First-principles data

At the r2SCAN level, Ca2SrMg in Cmmm, No. 65 shows an atomic volume of 40.5 Å^3/atom.
At the r2SCAN level, RhPt9Sn2 in P4/mmm shows an atomic volume of 15.9 Å^3/atom.
According to r2SCAN, Mg8RuSn2 in Immm, No. 71 has an atomic volume of 21.2 Å^3/atom.
At the r2SCAN level, Ca3Ag2F8 in P2/m, No. 10 shows an atomic volume of 18.1 Å^3/atom.
According to BEEF-vdW, MgHg2ZnS4 in I-42m, No. 121 has an atomic volume of 24.6 Å^3/atom.
At the PET-OMAD-S (machine-learned potential) level, CdHfZn4 in P6/mmm, No. 191 shows an atomic volume of 16.3 Å^3/atom.
At the r2SCAN+rVV10 level, KCuHgS2 in P2/c, No. 13 shows an atomic volume of 24.3 Å^3/atom.
At the r2SCAN level, Co3Ir in Pm-3m, No. 221 shows an atomic volume of 12.1 Å^3/atom.
According to PBEsol, HgAlSeI in P3m1, No. 156 (remark: doubtful: it relaxed to a cell whose proportions differ from the given one's by over 8%) has an atomic volume of 30.8 Å^3/atom.
At the AM05 level, NaBC in P63/mmc, No. 194 shows an atomic volume of 9.6 Å^3/atom.
At the r2SCAN+D4 level, BaAlP2O8 in P-3m1, No. 164 shows an atomic volume of 13.4 Å^3/atom.
According to r2SCAN, MnPtZn4 in P21/m, No. 11 has an atomic volume of 14.0 Å^3/atom.
At the r2SCAN+rVV10 level, C10H24Br2GeP2 in C2/c shows an atomic volume of 9.9 Å^3/atom.
At the r2SCAN level, Au5In in R32, No. 155 shows an atomic volume of 18.1 Å^3/atom.
At the PBEsol level, SrH2PbO2Br2 in Cm, No. 8 shows an atomic volume of 18.9 Å^3/atom.
According to r2SCAN, YScRh4Ga2 in P4/mmm, No. 123 has an atomic volume of 15.6 Å^3/atom.